Calculated properties

Calculations on rhombohedral hafnium(III) nitride (space group R-3m, No. 166) with r²SCAN, quasi-harmonic to first order yield a mean linear thermal expansion at 300 K by r2SCAN of 6.4 10⁻⁶/K, a mean linear thermal expansion from 300 to 1000 K by r2SCAN of 7.6 10⁻⁶/K, a mean Grüneisen parameter at 300 K by r2SCAN of 1.83 and a thermal pressure coefficient at 300 K by r2SCAN of 5.18 MPa/K. When HfN (fcc, Fm-3m) is measured, the linear thermal expansion coefficient is 6.9 10⁻⁶/K.